With r2SCAN+rVV10, we obtain for Sc2GeBr2 (R-3m) a volume of the unit cell (hexagonal axes, 15 atoms) of 368.7 Å³.
Calculations on Ag$_{3}$Ga$_{2}$Zn$_{3}$ (Pmm2) with PBE yield a volume of the unit cell (Z = 1) of 133.9 Å³.
Calculations on HfZrSnSe6 (P312) with rVV10 yield a volume of the unit cell (9 atoms) of 238.8 Å³ and a volume per atom of 26.53 Å³.
Calculations on CoCu11 (C2/m) with PET-OMat-S (machine-learned potential) yield a volume of the unit cell (24 atoms) of 280.7 Å³.
Calculations on C$_{4}$H$_{8}$CoO$_{7}$ (P-1) with r2SCAN+U+rVV10 yield a volume of the unit cell (Z = 2) of 364.4 Å³.
With PBEsol, we obtain for NaCd2GaSe4 (I-42m) a volume of the unit cell of 437.2 Å³ and a number of formula units Z of 2.
Calculations on HfMn$_{4}$Ti$_{6}$Zr (I4/mmm) with PBEsol yield a volume of the unit cell of 356.3 Å³ and a number of formula units Z of 2.
With HSE06, we obtain for Sn2Ge5Pb (R3m) a volume of the unit cell (hexagonal axes) of 674.7 Å³ and a number of formula units Z of 3.
Calculations on otavite (CCdO$_{3}$) with PET-OMAD-S (machine-learned potential) yield a volume of the unit cell (hexagonal axes) of 343.1 Å³ and a number of formula units Z of 6.
Calculations on CdAg3 (P-6m2) with r²SCAN yield a volume of the unit cell of 72.34 Å³ and a number of atoms in the cell of 4.
With PBEsol, we obtain for Hg$_{2}$RuTlTm$_{4}$ (P4/mmm) a volume of the unit cell of 178.9 Å³ and a number of atoms in the cell of 8.
With r2SCAN+rVV10, we obtain for CdCs$_{2}$Hg$_{5}$ (Cmcm) a volume of the unit cell (32 atoms) of 1237 Å³ and a volume per atom of 38.67 Å³.
With LDA, we obtain for Cd4SeS3 (Pm-3m) a volume of the unit cell of 160.9 Å³ and a number of atoms in the cell of 8.
Calculations on Mg$_{3}$N$_{9}$NiTi$_{5}$ (C2/m) with r²SCAN yield a volume of the unit cell (72 atoms) of 728.6 Å³ and a volume per atom of 10.12 Å³.
With r²SCAN, we obtain for AuBa$_{4}$In$_{2}$ (I4/mmm) a volume of the unit cell (14 atoms) of 564.6 Å³.
Calculations on Au$_{2}$GeTe$_{3}$ (Cmc2$_{1}$) with HSE06+D3(BJ) (remark: doubtful: the cells may differ in a second way, such as a distortion that only some of them made, so their differences needn't come from the stated change) yield a volume of the unit cell (24 atoms) of 692.2 Å³ and a volume per atom of 28.84 Å³.